First-principles data

## Zn₂FeHf (Fm3̄m, no. 225)
r2SCAN results
largest atomic magnetic moment: 2.84 μB
μ_0M: 0.00 T
magnitude of the spin polarization at the Fermi level: 0.00 %
energy by which FM order is favored over the best competing order: -79 meV per magnetic atom

## La3Ni8Sn (R3m)
r2SCAN results
V/N: 15.7 Å^3/atom